- Ba2CaWO6 in I4/m: r2SCAN, of the electrons alone, at long wavelengths real part of the refractive index 2.043, birefringence Δn 0.009
- Rb2U3O8(IO3)4 in P-1: r2SCAN, of the electrons alone, at long wavelengths real part of the refractive index 1.912, birefringence Δn 0.337